Calculated properties

According to r2SCAN meta-GGA, ScNbSi2 in P2/c, #13 has a reflectance (λ = 450 nm) of 47 %, a reflectance (λ = 550 nm) of 50 %, a reflectance (λ = 633 nm) of 50 % and a reflectance (λ = 650 nm) of 50 %.